Simulation summary

We ran HSE06 hybrid DFT on AlGa3InN5 (space group R3m) (+1.6% biaxial strain in the (0001) plane) and found that its strain normal to the (0001) plane is -0.708 %.